Simulation summary

Y4BiN3 (P63/mmc) by r2SCAN => ε2^inter(3 eV) 4.9, ε2^inter(5 eV) 6.5